Computed values

| Crystal | Space group | Method | Unit cell volume (hexagonal axes) [Å³] | Number of formula units Z | Volume per atom [Å³] |
|---|---|---|---|---|---|
| KAg3H2N2 | R3m, rhombohedral | PBE | 369.6 | 3 | 15.40 |